Calculated properties

Task: estimate the DFT (r2SCAN) result for SrAg2ZnF6 [P21/c].
Answer: energy above the ground-state hull 60 meV/atom, cohesive energy (E_coh) 3.89 eV per atom and density ρ 5.50 g/cm3

Task: estimate the r2SCAN+rVV10 result for CsRb2Ag3Sb2 [R-3m].
Answer: in-plane electron effective mass m*_ab 0.26 m_e and electron effective mass along the c axis 0.68 m_e

Q: What does r2SCAN+rVV10 give for Sb₁₆Se₂₁S₃ [P-1]?
A: The shear modulus is 13.9 GPa, the E is 35.3 GPa, the transverse contraction ratio is 0.27, the density ρ is 5.58 g/cm3, the K is 23.0 GPa and the universal elastic anisotropy index is 1.9.

Q: What does DFT (r2SCAN) give for Pt₂InSn₂ [P6₃/mmc]?
A: The ΔH_f is -0.55 eV per atom.

Q: What does PET-OMAD-S+D3(BJ) (machine-learned potential) give for Ga₅AlN₆ [P3m1]?
A: The mean κ_lat (T = 300 K) is 153.4 W m-1 K-1, the lattice thermal conductivity κ_⊥ (normal to c) at room temperature is 176.1 W m-1 K-1, the c-axis component of the lattice thermal conductivity tensor at room temperature is 108.2 W m-1 K-1 and the Tr(κ_L)/3 at room temperature with zero isotopic mass variance is 172.2 W m-1 K-1.

Q: What does r2SCAN+rVV10 give for C₁₃H₉NO₂ [P2₁]?
A: The ΔH_f is -0.15 eV per atom.

Task: estimate the r2SCAN+rVV10 result for CaLa₂YAs₄ [P2/m].
Answer: Drude plasma energy ħΩ_p 2.59 eV, rms Fermi velocity ⟨v_F²⟩^(1/2) 3.37 ×10⁵ m/s, bulk resistivity × electron mean free path 26.9 ×10⁻¹⁶ Ω m², minimum plasma frequency 2.46 eV, Drude plasma energy (maximum over directions) 2.74 eV and best-axis ρλ 23.9 ×10⁻¹⁶ Ω m²

Q: What does r2SCAN with HSE06 band edges give for a Se self-interstitial in Cu₂SiSe₃ [Cc] (remark: further charges may be stable)?
A: The (0/-2) transition level above the valence band is 1.20 eV and the (0/-2) transition level below the conduction band is 0.19 eV.

Task: estimate the r2SCAN+rVV10 result for Ag₃Sn(100) deposited on nickel arsenide (10-11).
Answer: shortest nearest-neighbour distance across the interface 2.47 angstrom and contact potential difference Φ(Ag₃Sn) − Φ(NiAs) -0.196 eV

Q: What does hybrid DFT (HSE06) give for IrCo [Pm-3m] (remark: not the ground state)?
A: The bulk modulus B_0 is 257 GPa.

Task: estimate the r2SCAN+rVV10 result for TeSe [Cmcm].
Answer: density of states at the Fermi level with spin-orbit coupling 0.53 per eV per atom

Q: What does DFT (r2SCAN) give for Sr₂InGa₄Al₃ [P-4m2]?
A: The interband ε_2 averaged over 800–2500 nm is 20.